DFT results

HfSn2 in Fddd was studied in r2SCAN, where its energy above the convex hull equals 5 meV/atom, its energy of cohesion equals 4.55 eV atom⁻¹, its total density of states (TDOS) at EF equals 0.35 per eV per atom, its Sommerfeld parameter γ from the bare DOS at EF equals 2.46 mJ/(mol K²), its crystallographic density Dx equals 10.3 g/cc and its E_form (SOC) equals -0.258 eV atom⁻¹.
Within r2SCAN, BaMg2AgAu in I4mm is found to have an energy above the convex hull of 20 meV/atom, an energy of cohesion of 2.78 eV atom⁻¹, a total density of states (TDOS) at EF of 0.45 per eV per atom, a Sommerfeld parameter γ from the bare DOS at EF of 5.35 mJ/(mol K²), a crystallographic density Dx of 6.30 g/cc and an E_form (SOC) of -0.438 eV atom⁻¹.